{"formula": "Mn2TeO6", "sg": "P2, no. 3", "xc": "r²SCAN+U", "cell volume V [Å³]": 213.1, "number of atoms in the cell": 18}
{"formula": "ZnTi", "sg": "P-6m2, no. 187", "xc": "optB88-vdW", "unit cell volume (Z = 3) [Å³]": 96.97, "volume per atom [Å³]": 16.16}
{"formula": "In4SiS4", "sg": "Cc, no. 9", "xc": "GGA-PBEsol", "unit cell volume [Å³]": 878.5, "number of formula units Z": 4}
{"formula": "NbSeTe", "sg": "R3m, no. 160", "xc": "LDA", "unit cell volume (hexagonal axes) [Å³]": 206.0, "number of formula units Z": 3, "volume per atom [Å³]": 22.89}
{"formula": "B8 FeO", "xc": "PET-OMat-S (machine-learned potential)", "remark": "doubtful: it relaxed to a cell whose proportions differ from the given one's by over 8%", "volume of the unit cell (Z = 2) [Å³]": 42.47}
{"formula": "MgMo2O7", "sg": "C2, no. 5", "xc": "r²SCAN", "cell volume V (20 atoms) [Å³]": 305.2}
{"formula": "YCoAl2", "sg": "Cmcm", "xc": "r²SCAN", "unit cell volume (16 atoms) [Å³]": 282.4, "volume per atom [Å³]": 17.65}
{"formula": "Cr2Pd6Ni", "sg": "Fmmm, no. 69", "xc": "GGA-PBEsol", "remark": "not the ground state", "unit cell volume (36 atoms) [Å³]": 492.2, "volume per atom [Å³]": 13.67}
{"formula": "Sc2In2GaN5", "sg": "C2/m", "xc": "r²SCAN+SOC", "cell volume V [Å³]": 230.4, "number of formula units Z": 2}
{"formula": "LiCaF3", "sg": "R3c, no. 161", "xc": "r²SCAN+rVV10", "volume of the unit cell (hexagonal axes, Z = 6) [Å³]": 330.0}
{"formula": "Pb3MgSe2Te2", "sg": "R3m, no. 160", "xc": "GFN1-xTB (tight binding)", "unit-cell volume (hexagonal axes) [Å³]": 628.8, "number of atoms in the cell": 24}
{"formula": "In2AlGaNSb3", "sg": "Pmm2", "xc": "r²SCAN+SOC", "cell volume V [Å³]": 211.1, "number of formula units Z": 1}